cubic LiI, +0.75% biaxial strain in the (001) plane by PBE+D3 => hole mass (harmonic mean over directions) 0.838 m_e, energy relative to the unstrained cell 0.425 meV/atom, mean in-plane stress, positive in tension 0.336 GPa